Computed values

Crystal  Space group  Case  expt.  Functional  Remark  Theoretical bandgap energy [eV]
La6TaO12  R-3  -  -  GGA-PBEsol  -  0.00
BaSrYBiO6  F-43m  -  -  HSE06 hybrid DFT  -  3.97
ErAu₃  Pmmn, #59  -  -  HSE06 hybrid DFT  4f levels left out  0.00
CoTaTe₂  P2₁/c, #14  -  -  HSE06 hybrid DFT  -  0.08
K₂BaMnV₂O₈  P3̄m1, #164  -  -  HSE06 hybrid DFT  -  4.06
Ca₃P₁₄  P2₁/c, #14  -  -  HSE06 hybrid DFT  -  2.13
Zn3AlRhO6  R3m  -  -  HSE06 hybrid DFT  -  2.85
RbVI₃  P6₃cm, #185  -  -  HSE06 hybrid DFT  -  3.73
Cs₂POF₅  I4mm, #107  -  -  GW (G0W0 from HSE06)  -  8.22
ThCu₂Sb₂  P3̄m1, #164  biaxial ε∥ = +0.75%, (0001) plane  -  HSE06 hybrid DFT  -  0.00
Cd2Hg3Te5  I-4m2  -  -  DFT-LDA  -  0.00
NiSi  Fm3̄m, #225  -  NiSi (Pnma): band gap = 0 eV (metallic, no gap)  WC  -  0.00
Sc₂Zn₁₆Al  R3m, #160  -  -  r2SCAN meta-GGA  -  0.00
BiVO₂(SeO₃)₂  P2₁/c, #14  -  -  revPBE+D3  -  2.38
CuZnF6  R-3  -  -  HSE06 hybrid DFT  -  0.00
Y₄C₇  P2₁/c, #14  -  -  HSE06 hybrid DFT  -  0.31